[r²SCAN] Ti2BN [Cmcm]: E_f = -1.45 eV/atom
[r²SCAN+rVV10] C6H14Cl5MoN2O2 [P-1]: E_f = -0.51 eV/atom
[r²SCAN] Ca4Ir7As6 [Im-3m]: E_f = -0.74 eV/atom
[r²SCAN] Y3Au2Al9 [Immm]: E_f = -0.56 eV/atom
[r²SCAN] Nd3Te4 [I4/mmm]: E_f = -1.70 eV/atom
[HSE06+D3] AgHg2InTe4 [I-42m]: E_f = -0.25 eV/atom
[r²SCAN] Y6Fe2Al [Immm]: E_f = -0.07 eV/atom
[PET-OMAD-S (machine-learned potential)] HfPdIn [P-62m]: E_f = -0.58 eV/atom
[r²SCAN] Y5Ge2O12 [C2/m]: E_f = -3.15 eV/atom
[r²SCAN] RbTc2F11 [Ibam]: E_f = -2.46 eV/atom
[BEEF-vdW] Ni12AlSi3 [P4/mmm]: E_f = -0.43 eV/atom
[r²SCAN] Ca2Ni5Sb3 [Cmc21]: E_f = -0.43 eV/atom